Calculated properties

crystal, space group, case, method, remark, result
Rh2FeGe, -, "(100) slab, about 8 Å thick, orientation given in the ordered crystal's axes, with cobalt in place of the outermost iron", HSE12, -, calculated Eg 0.00 eV
SnKIO6, "P312, #149", -, HSE, -, calculated Eg 4.23 eV
monoclinic ZrO2, "P2_1/c, #14", carbon on the oxygen site next to carbon on the oxygen site, r²SCAN, C_O–C_O(+6) may not be converged; a level of C_O–C_O may be missing, (6+/4+) level relative to the valence band maximum 0.88 eV
NbTa3Ti, "C2/m, #12", -, r²SCAN, -, ρλ product along the least favorable axis 8.15 ×10⁻¹⁶ Ω m²; transport spin polarisation 13 %
K2U3Te4O18, P-1, -, r²SCAN, -, Vzz at the K nucleus -0.86 ×10²¹ V/m²; asymmetry parameter η of the K EFG tensor 0.80; abs(CQ) for K 1.25 MHz; highest nuclear quadrupole resonance frequency of potassium 0.690 MHz
NiS6F2, C2/m, -, r2SCAN+rVV10, -, V/N 18.6 Å³/atom
MnCuO2, "P-1, #2", -, HSEsol, -, calculated Eg 2.02 eV
CoBa3N2F, "P4/mmm, #123", -, r2SCAN with spin–orbit coupling, -, orbital moment of Co for c-axis magnetisation 0.078 μ_B; orbital moment of N for c-axis magnetisation -0.003 μ_B; Co orbital moment for magnetization along the a axis 0.066 μ_B; N orbital moment for magnetization along the a axis 0.001 μ_B
SnCd2As4, "Pnma, #62", -, r2SCAN+rVV10, -, shear modulus μ 20.5 GPa; modulus of elasticity 54.0 GPa; Poisson's ratio (μ) 0.32; crystal density 5.92 g cm⁻³; hydrostatic bulk modulus 48.1 GPa; Ranganathan–Ostoja-Starzewski anisotropy index 0.50
AuCu4Ho, "F-43m, #216", -, r²SCAN, -, unscreened intraband plasma energy 3.66 eV; first (lowest) plasmon energy 10.24 eV; solar absorptivity of the opaque material 38 %; daylight transmittance of a 10 nm film 25 %; average interband ε₂ between 800 and 2500 nm 38
WCs2F6, "P-3m1, #164", -, r2SCAN+U, -, calculated direct band gap 2.32 eV; calculated fundamental gap including spin–orbit effects 2.24 eV
Bi2Se2S, "R-3m, #166", -, r2SCAN with spin–orbit coupling, "The undoped crystal's own electrons and holes change the coefficient by 10 μV/K or more up to 10¹⁸ per cm³ at 300 K, up to 10¹⁹ at 600 K and up to 10²⁰ at 900 K, and the second set's often at heavier doping and lower temperature too. Those values, of which some even have their sign reversed, hang on the gap, and on giving electrons and holes the same relaxation time. r2SCAN usually makes a gap too narrow. HSE06 gives these bands a gap of 0.13 eV", intrinsic Seebeck coefficient along the a axis at 600 K -67 μV K⁻¹; Seebeck coefficient along c at zero doping and T = 600 K 73 μV K⁻¹; Seebeck coefficient along c at zero doping and T = 900 K 165 μV K⁻¹
Ga2SrBaSi2, "P-3m1, #164", -, r²SCAN, -, shear modulus μ 45.4 GPa; modulus of elasticity 107 GPa; Poisson's ratio (μ) 0.18; crystal density 4.60 g cm⁻³; hydrostatic bulk modulus 54.2 GPa; Ranganathan–Ostoja-Starzewski anisotropy index 0.19
Rh2CrSi, Cmcm, -, r²SCAN, -, Vzz at the Rh nucleus 1.28 ×10²¹ V/m²; asymmetry parameter η of the Rh EFG tensor 0.42; Vzz at the Cr nucleus 1.06 ×10²¹ V/m²; asymmetry parameter η of the Cr EFG tensor 0.84; abs(CQ) for Cr 3.84 MHz; highest nuclear quadrupole resonance frequency of chromium 2.14 MHz
NpAc2N2Te2, "C2/m, #12", -, HSE, -, calculated Eg 0.97 eV
RbAg3S2, C2/m, -, AM05, -, formation enthalpy -0.41 eV/atom
BeCd4S5, "I-4, #82", "(100) surface plane, terminated by S over Cd and Cd, from the bulk band edges", HSE, -, surface ionization potential (IP) 7.77 eV
Sc3HfN4, Cmmm, -, r2SCAN+rVV10, -, reflectance difference between polarizations at 633 nm 0 points
Sc4Se3S, "Cmmm, #65", -, r²SCAN, -, unscreened plasma energy ħω_pl 3.6 eV; rms Fermi velocity √⟨v_F²⟩ 0.44 ×10⁶ m/s; electronic density of states N(EF) for both spin directions 0.50 per eV per atom; λe-ph 0.56; electron–phonon transport coupling constant λtr 0.71; phonon energy at which the cumulative transport electron-phonon coupling reaches half its total 14 meV
Li2TlCrF8, Cmmm, -, r2SCAN+U, -, magnitude of ms(Cr) with SOC 2.39 μ_B; total spin moment (SOC included) 3.00 μB per formula unit
Pd2TiZr3, "Cmmm, #65", -, r²SCAN, -, average Bader charge of Zr 1.09 e; average Bader charge of Ti 0.32 e; average Bader charge of Pd -1.79 e
Ni8Sb, "I4/mmm, #139", "(001) surface plane, t_film = 7.2 Å", PBEsol+DMFT, -, largest persistent d-electron local moment in the paramagnet 0.462 μ_B; largest instantaneous d-shell magnetic moment 1.027 μ_B; quasiparticle mass renormalisation 2.601
Ga3AsTe2Se, "Cm, #8", -, r2SCAN+rVV10, -, electron effective mass 0.14 m_e
TiPdAu2, Pmmn, -, r²SCAN, -, d(log moment)/d(log volume) 3.75; hydrostatic bulk modulus 173 GPa